Simulation summary

rhombohedral La3O6Sc (space group #146) | optB88-vdW | unit-cell volume (hexagonal axes): 475.9 Å³ | number of formula units Z: 3
ThPtP (space group P-6m2) | r2SCAN | volume of the unit cell: 61.32 Å³ | number of formula units Z: 1
TaCo2Al (space group Fm-3m) | MACE-MPA-0 (machine-learned potential) | volume of the conventional unit cell: 206.5 Å³ | number of formula units Z: 4
tetragonal BiCaPd6 (space group #139) | r2SCAN | unit-cell volume (32 atoms): 549.4 Å³ | volume per atom: 17.17 Å³
tetragonal AgFe2InTe4 (space group #121) | MACE-MPA-0 (machine-learned potential) | unit cell volume (Z = 2): 500.9 Å³ | volume per atom: 31.30 Å³
tetragonal CdS2Zn (space group #115) | PBEsol | unit cell volume: 87.08 Å³ | number of atoms in the cell: 4
rhombohedral GeMnNi2O6 (space group #146) | r²SCAN+U | unit-cell volume (hexagonal axes, Z = 3): 282.6 Å³
rhombohedral Cd6Se5Te (space group #146) | PBEsol | cell volume (hexagonal axes): 1050 Å³ | number of formula units Z: 3 | volume per atom: 29.17 Å³
monoclinic AgAl2B2Na3S8 (space group #5) | PBEsol | volume of the unit cell (32 atoms): 603.0 Å³
tetragonal HfSnTiW (space group #99) | PET-OMat-S (machine-learned potential) | unit cell volume: 75.11 Å³ | number of formula units Z: 1
tetragonal Ag8Ni (space group #139) | PBEsol | unit cell volume: 286.9 Å³ | number of formula units Z: 2
monoclinic AgAu2Cs3Sb2 (space group #12) | r²SCAN+rVV10 | cell volume (16 atoms): 574.1 Å³
monoclinic Al3B2InN6 (space group #8) | LDA | unit cell volume: 273.7 Å³ | number of formula units Z: 2
AlInP2 (space group P-4m2) | GFN1-xTB (tight binding) | unit cell volume (4 atoms): 95.04 Å³
tetragonal H8Si (space group #119) | r²SCAN+D3(BJ) | conventional cell volume (18 atoms): 198.9 Å³
Y2Te3 (space group P2/m) | rev-vdW-DF2 | unit-cell volume (Z = 4): 686.4 Å³
BaSrSnTiO6 (space group Pmmm) | rigid-ion Morse (force field) | unit-cell volume: 130.8 Å³ | number of formula units Z: 1
monoclinic Al5Co3 (space group #6) | PET-OMat-S (machine-learned potential) | unit cell volume (Z = 1): 103.2 Å³ | volume per atom: 12.90 Å³
triclinic Lu3S8Y (space group #1) | optPBE-vdW | unit cell volume (Z = 1): 268.3 Å³
orthorhombic BiClO2Sr (space group #63) | PET-MAD-S 1.6 (machine-learned potential) | unit-cell volume: 400.5 Å³ | number of atoms in the cell: 20
10H-CSi (space group #156) | LDA | unit cell volume: 202.8 Å³ | number of formula units Z: 10 | volume per atom: 10.14 Å³
tetragonal Fe2IrNi9 (space group #123) | r2SCAN | unit cell volume (12 atoms): 133.6 Å³
Pt3Al (space group Pm-3m) | HISS+SOC | unit cell volume (Z = 1): 57.65 Å³ | volume per atom: 14.41 Å³
orthorhombic Mo3N4 (space group #60) | r²SCAN+rVV10 | volume of the unit cell (Z = 4): 302.1 Å³